DFT results

Calculations on C2/m CoGe(001)/Fm-3m CaF2(111) with r2SCAN+rVV10 with HSE06 band edges (remark: this method failed a lab check: a barrier's change between two metals on one substrate) yield a Schottky barrier to the conduction band of 3.29 eV and a Schottky barrier to the valence band of 6.21 eV.

Calculations on Cmcm ZrSi2(010)/R-3m Ba3V2O8(01-12) with r2SCAN+rVV10 with HSE06 band edges (remark: this method failed a lab check: a barrier's change between two metals on one substrate) yield a Schottky barrier to the conduction band of 1.42 eV and a Schottky barrier to the valence band of 3.92 eV.

Calculations on P-31m Ta2N(0001) on P63/m LaBr3(10-10) with r2SCAN+rVV10 with HSE06 band edges (remark: this method failed a lab check: a barrier's change between two metals on one substrate) yield a Schottky barrier to the conduction band of 1.53 eV and a Schottky barrier to the valence band of 2.87 eV.

Calculations on Pb(111)/monolayer MoSSe (Se side down) with r2SCAN+rVV10 with HSE06 band edges (remark: this method failed a lab check: a barrier's change between two contacts, against spectra) yield a Schottky barrier to the conduction band of 0.607 eV and a Schottky barrier to the valence band of 1.34 eV.

Calculations on TaAl3 on AlP(001) with r2SCAN with HSE06 band edges (remark: this method failed its lab check) yield a Schottky barrier to the conduction band of 0.02 eV and a Schottky barrier to the valence band of 2.24 eV.

With r2SCAN+rVV10 with HSE06 band edges, we obtain for monolayer Sb2Te3 on Mo(100) (remark: the sheet didn't stay whole; this method failed a lab check: a barrier's change between two contacts, against spectra) a Schottky barrier to the conduction band of -0.22 eV and a Schottky barrier to the valence band of 0.954 eV.

Calculations on NiGe on ZnSe(001) with r2SCAN with HSE06 band edges (remark: this method failed a lab check: a barrier's change between two contacts on one III–V crystal; this method failed a lab check: a barrier's change between two nitrides or other such compounds on Si or Ge) yield a Schottky barrier to the conduction band of 1.04 eV and a Schottky barrier to the valence band of 1.25 eV.

Calculations on P4/nmm ZrS(001)/Fd-3m ZnAl2O4(100) with r2SCAN+rVV10 with HSE06 band edges (remark: this method failed a lab check: a barrier's change between two metals on one substrate) yield a Schottky barrier to the conduction band of 1.34 eV and a Schottky barrier to the valence band of 4.70 eV.

With r2SCAN with hybrid band edges, we obtain for the Al0.8Si0.2O1.16N0.29–GaN interface (remark: a learned potential made the glass; this method failed a lab check: barrier for electrons) a conduction-band offset ΔEc (Al0.8Si0.2O1.16N0.29 minus GaN) of 2.946 eV.

Calculations on Im-3m Na(110)/Pmc2_1 AlInN2(010) [wurtzite (10-10)] with r2SCAN+rVV10 with HSE06 band edges (remark: this method failed a lab check: a barrier's change between two metals on one substrate) yield a Schottky barrier to the conduction band of 0.904 eV and a Schottky barrier to the valence band of 1.61 eV.

With r2SCAN with HSE06 band edges, we obtain for Hf2Cu on Ge(001) (remark: this method failed its lab check) a Schottky barrier to the conduction band of 0.51 eV and a Schottky barrier to the valence band of 0.15 eV.

Calculations on Im-3m V(111)/P-42_1m BaSe3(100) with r2SCAN+rVV10 with HSE06 band edges (remark: this method failed a lab check: a barrier's change between two metals on one substrate) yield a Schottky barrier to the conduction band of 0.562 eV and a Schottky barrier to the valence band of 1.30 eV.

Calculations on Pd(111) bonded to Al2O3(100) (β-gallia type) with r2SCAN+rVV10 with HSE06 band edges yield a Schottky barrier to the conduction band of 3.28 eV.

Calculations on Fm-3m NiSi2(111)/P6_3mc BeO(11-20) with r2SCAN+rVV10 with HSE06 band edges (remark: this method failed a lab check: a barrier's change between two metals on one substrate) yield a Schottky barrier to the conduction band of 4.66 eV and a Schottky barrier to the valence band of 4.94 eV.

With r2SCAN with HSE06 band edges, we obtain for PtGe on InAlAs2(001) (remark: this method failed a lab check: a barrier's change between two contacts on one III–V crystal; this method failed a lab check: a barrier's change between two nitrides or other such compounds on Si or Ge) a Schottky barrier to the conduction band of 0.62 eV and a Schottky barrier to the valence band of 0.74 eV.

Calculations on Fm-3m YP(100)/F-43m CdS(110) with r2SCAN+rVV10 with HSE06 band edges (remark: this method failed a lab check: a barrier's change between two metals on one substrate) yield a Schottky barrier to the conduction band of 0.638 eV and a Schottky barrier to the valence band of 1.47 eV.

With r2SCAN+rVV10 with HSE06 band edges, we obtain for R-3m As(0001)/P6_3/mmc WS2(0001) (remark: this method failed a lab check: a barrier's change between two metals on one substrate) a Schottky barrier to the conduction band of 0.398 eV and a Schottky barrier to the valence band of 1.11 eV.

With r2SCAN with HSE06 band edges, we obtain for CoGa3 on InAs(110) (remark: this method failed its lab check) a Schottky barrier to the conduction band of -0.37 eV and a Schottky barrier to the valence band of 0.62 eV.

Calculations on Cmcm YGe(001)/Pnma SrCO3(100) with r2SCAN+rVV10 with HSE06 band edges (remark: this method failed a lab check: a barrier's change between two metals on one substrate) yield a Schottky barrier to the conduction band of 1.22 eV and a Schottky barrier to the valence band of 5.18 eV.

With r2SCAN+rVV10 with HSE06 band edges, we obtain for Pm-3m YPt3(110)/I-42d CuPN2(110), fit 2 (remark: this method failed a lab check: a barrier's change between two metals on one substrate) a Schottky barrier to the conduction band of 2.12 eV and a Schottky barrier to the valence band of 1.16 eV.

Calculations on monolayer ZrSe2 on 1T-TaS2 with r2SCAN+rVV10 with HSE06 band edges (remark: this method failed a lab check: a barrier's change between two contacts, against spectra) yield a Schottky barrier to the conduction band of 0.373 eV and a Schottky barrier to the valence band of 0.670 eV.

With r2SCAN+rVV10 with HSE06 band edges, we obtain for Fddd TiSi2(010)/Fm-3m LiCl(100) (remark: this method failed a lab check: a barrier's change between two metals on one substrate) a Schottky barrier to the conduction band of 3.45 eV and a Schottky barrier to the valence band of 4.45 eV.

Calculations on I4/mcm Co2B(101)/Pmna PdP2O6(210) with r2SCAN+rVV10 with HSE06 band edges (remark: this method failed a lab check: a barrier's change between two metals on one substrate) yield a Schottky barrier to the conduction band of 3.06 eV and a Schottky barrier to the valence band of 0.90 eV.

Calculations on R-3m PdCoO2(01-12)/Pnma PbBi2S4(001) with r2SCAN+rVV10 with HSE06 band edges (remark: this method failed a lab check: a barrier's change between two metals on one substrate) yield a Schottky barrier to the conduction band of -0.0453 eV and a Schottky barrier to the valence band of 1.33 eV.